With DFT-r2SCAN, we obtain for Mo$_{2}$Hg$_{2}$O$_{7}$ (space group No. 2) a ρ$_{calc}$ of 7.06 g/cm^3, a ΔE vs. competing phases of 8 meV/atom and a cohesive energy of 4.54 eV/atom.
With HSE06@PBE, we obtain for rock-salt magnesium sulfide(110) surface (9.2 Å film) a calculated E$_{g}$ (direct) of 2.481 eV.
With r²SCAN+rVV10, we obtain for CrBaH$_{3}$ (space group No. 221) a mean atomic volume of 13.4 Å3/atom.
Calculations on ZnSiN2 (space group P3m1) (-2% biaxial strain in the (0001) plane) with DFT-PBEsol yield a bulk elastic modulus of 208 GPa.
Calculations on vanadium arsenide (space group No. 194) with PET-OMAD-S (machine-learned potential) yield a mean atomic volume of 14.7 Å3/atom.
Calculations on RhFeMgS$_{4}$ (space group No. 74) with DFT-r2SCAN yield a maximum local moment m$_{max}$ of 3.45 Bohr magnetons, a saturation magnetisation μ_0M_s of 0.00 T and an energy gain of the FM state over the most stable alternative spin configuration of -129 meV per magnetic atom.
With r²SCAN+rVV10, we obtain for Pd3Se (space group I-42m) a spin polarization of the current (negative for minority spin) of 0.0 %, a square root of the Fermi-surface average of v_F² of 2.74 10⁵ m/s, a lowest plasma frequency ω$_{p}$ along any direction of 1.66 eV, a bulk resistivity times mean free path, ρ$_{0λ}$ of 35.8 10⁻¹⁶ Ω m², a ρ × λ (best axis) of 21.9 10⁻¹⁶ Ω m² and a ρ × λ (worst-case axis) of 52.5 10⁻¹⁶ Ω m².
With PBEsol+DMFT at 600 K with a fixed double counting, paramagnetic, we obtain for spinel CoNi$_{2}$S$_{4}$ a DMFT-calculated electronic gap of the paramagnet of 0.0 eV, a DMFT mass enhancement 1/Z of 1.4, an electronic specific heat coefficient γ per formula unit from dynamical mean-field theory of 11.1 mJ/(mol K²), a largest equal-time local moment along one axis in DMFT of 1.60 Bohr magnetons and a largest screened local moment along one axis from paramagnetic DMFT of 0.4 Bohr magnetons. Experiment gives it a band gap of 0 eV (spinel, metallic, no gap).
Calculations on Mo$_{6}$WNb (space group No. 47) (2 + 2 superlattice) with DFT-PBE yield an average distance from Nb to its 8 nearest neighbors of 2.775 Å.
With r²SCAN, averaged at 300 K, we obtain for CdIn2S4 (space group I-4) a mean hole effective mass m$_{h}$* of 1.22 m_e. As measured, CdIn2S4 (Fd-3m) has a hole mass of 0.3 m_e.
With DFT-r2SCAN, we obtain for Cs3CaH5 (space group P4/mmm) an E$_{form}$ of -0.41 eV/atom.
With r²SCAN+rVV10, we obtain for CdNa$_{6}$Te$_{4}$ (space group No. 111) a calculated band-gap energy of 1.69 eV.
With DFT-r2SCAN, we obtain for Fe$_{10}$Mo$_{2}$Ce (space group No. 71) a ρ$_{calc}$ of 8.26 g/cm^3, a ΔE vs. competing phases of 86 meV/atom, a cohesive energy of 4.67 eV/atom and a density of states at the Fermi level of 0.77 per eV per atom. Experiment gives Fe10Mo2Ce (ThMn12 type, I4/mmm) a density of 8.4192 g/cm³ (theoretical density from lattice constants).
Calculations on Fr2PdBr2Cl2 (space group I4/mmm) with r²SCAN+rVV10 yield a ρ$_{calc}$ of 5.59 g/cm^3 and a ΔE vs. competing phases of 25 meV/atom.
Calculations on CaC2-type barium peroxide (at 5 GPa) with DFT-r2SCAN yield a calculated E$_{g}$ (direct) of 2.609 eV.
With PBEsol with the coupling to phonons, we obtain for Ba2PtHg (space group Fm-3m) a Sommerfeld constant γ of 11.79 mJ/(mol K²).